[DFT-PBEsol] PdNiCu2 (R-3m): unit-cell volume (hexagonal axes, Z = 3) = 144.3 Å³
[WC] Li2SiTeSe2 (No. 36): unit-cell volume (24 atoms) = 600.2 Å³
[rVV10] SnSeTe (P-3m1): unit-cell volume = 185.1 Å³, number of formula units Z = 2
[DFT-HSE06] Ti4SnN2O (Amm2): unit-cell volume = 189.5 Å³, number of atoms in the cell = 16, volume per atom = 11.84 Å³